Formula; Symmetry; Functional; Unit cell volume (hexagonal axes, 48 atoms) [Å³]; Volume per atom [Å³]
ordered ScLiTe1.75Se0.25; R3m, rhombohedral; PBEsol; 1216; 25.34